Calculations on the Cr-Pd-Pt compound Cr2Pd9Pt (#123) with r2SCAN meta-GGA yield an energy above hull of 25 meV/atom, a cohesive energy of 4.24 eV/atom, a states at Fermi level of 1.43 per eV per atom, an unenhanced Sommerfeld coefficient of 40.4 mJ/(mol K²), a density of 11.76 g/cm³ and a formation energy with spin-orbit coupling of -0.115 eV/atom. With r2SCAN meta-GGA, we obtain for the chromium iron nitride Cr2FeN (#63) an energy above hull of 277 meV/atom, a cohesive energy of 4.26 eV/atom, a states at Fermi level of 0.42 per eV per atom, an unenhanced Sommerfeld coefficient of 3.96 mJ/(mol K²) and a density of 6.68 g/cm³. With r2SCAN+rVV10, we obtain for the magnesium platinum oxide MgPt3O8 (#166) an energy above hull of 155 meV/atom, a cohesive energy of 4.45 eV/atom, a states at Fermi level of 0.11 per eV per atom, an unenhanced Sommerfeld coefficient of 3.1 mJ/(mol K²), a density of 8.80 g/cm³ and a formation energy with spin-orbit coupling of -0.898 eV/atom. Calculations on the silver magnesium nickel chloride AgMgNiCl6 (#15) with r2SCAN+U yield an energy above hull of 59 meV/atom, a states at Fermi level of 0.08 per eV per atom, an unenhanced Sommerfeld coefficient of 1.71 mJ/(mol K²) and a density of 3.46 g/cm³. Calculations on Ag2 P1 Se5 (#1) with r2SCAN+rVV10 yield an energy above hull of 114 meV/atom, a cohesive energy of 2.93 eV/atom, a states at Fermi level of 0.32 per eV per atom, an unenhanced Sommerfeld coefficient of 6.00 mJ/(mol K²) and a density of 5.43 g/cm³. With r2SCAN meta-GGA, we obtain for YFe4Ga8 (I4/mmm) an energy above hull of 21 meV/atom, a cohesive energy of 3.74 eV/atom, a states at Fermi level of 0.40 per eV per atom, an unenhanced Sommerfeld coefficient of 12.3 mJ/(mol K²) and a density of 7.51 g/cm³. Calculations on the Nb-Fe-Co compound Nb4FeCo (#97) with r2SCAN meta-GGA yield an energy above hull of 73 meV/atom, a cohesive energy of 5.85 eV/atom, a states at Fermi level of 0.84 per eV per atom, an unenhanced Sommerfeld coefficient of 11.94 mJ/(mol K²) and a density of 8.55 g/cm³. Calculations on the cesium rubidium potassium oxide CsRb6KO (#1) with r2SCAN meta-GGA yield an energy above hull of 26 meV/atom, a cohesive energy of 1.35 eV/atom, a states at Fermi level of 0.63 per eV per atom, an unenhanced Sommerfeld coefficient of 13.32 mJ/(mol K²) and a density of 1.78 g/cm³.